| Formula | Space group | System | Functional | Remark | Result |
|---|---|---|---|---|---|
| Ti2Pd2AlSb | I-42d | tellurium-on-antimony substitution | r²SCAN with HSE06 band edges | further charges may be stable | (0/+1) thermodynamic transition level above the valence band edge 0.85 eV; (0/+1) thermodynamic transition level below the conduction band edge 0.02 eV |
| MgCdTe2 | Pmc21 | Cd vacancy | r²SCAN+rVV10 with HSE06 band edges | further charges may be stable | (-2/-1) thermodynamic transition level above the valence band edge 1.12 eV; (-2/-1) thermodynamic transition level below the conduction band edge 1.29 eV |
| Sr2CoTaO6 | Fm-3m | antisite cobalt on the tantalum sublattice | r²SCAN with HSE06 band edges | further charges may be stable | (-1/0) thermodynamic transition level above the valence band edge 0.62 eV; (-1/0) thermodynamic transition level below the conduction band edge 3.36 eV; (-2/-1) thermodynamic transition level above the valence band edge 2.12 eV; (-2/-1) thermodynamic transition level below the conduction band edge 1.86 eV; (-3/-2) thermodynamic transition level above the valence band edge 2.86 eV; (-3/-2) thermodynamic transition level below the conduction band edge 1.12 eV |
| double perovskite barium magnesium tungstate | - | oxygen vacancy defect | DD-RSH-CAM | further charges may be stable | (+1/+2) thermodynamic transition level above the valence band edge 4.07 eV; (+1/+2) thermodynamic transition level below the conduction band edge 1.45 eV; (0/+1) thermodynamic transition level above the valence band edge 4.78 eV |
| ordered LiTa0.25Nb0.75O3 | R3 | oxygen vacancy defect, on the 9b lattice site at 0.01, 0.38, 0.47 | r²SCAN with HSE06 band edges | further charges may be stable | (+1/+2) thermodynamic transition level above the valence band edge 4.08 eV; (0/+1) thermodynamic transition level above the valence band edge 4.32 eV |
| SrAs2O6 | P-31m | C on O's site | HSE06 | - | (+3/+4) thermodynamic transition level above the valence band edge 1.36 eV; (+3/+4) thermodynamic transition level below the conduction band edge 4.23 eV; (+2/+3) thermodynamic transition level above the valence band edge 1.61 eV; (+2/+3) thermodynamic transition level below the conduction band edge 3.98 eV; (+1/+2) thermodynamic transition level above the valence band edge 2.79 eV; (+1/+2) thermodynamic transition level below the conduction band edge 2.81 eV |
| ScInTe3 | Cmc21 | Sc vacancy | r²SCAN+rVV10 with HSE06 band edges | further charges may be stable | (-1/+1) thermodynamic transition level above the valence band edge 0.25 eV; (-1/+1) thermodynamic transition level below the conduction band edge 0.91 eV; (-3/-1) thermodynamic transition level above the valence band edge 0.46 eV; (-3/-1) thermodynamic transition level below the conduction band edge 0.70 eV |
| baddeleyite (zirconia) | - | defect pair of a germanium-on-zirconium substitution and a magnesium-on-zirconium substitution | r²SCAN | - | (-4/-2) thermodynamic transition level above the valence band edge 3.33 eV |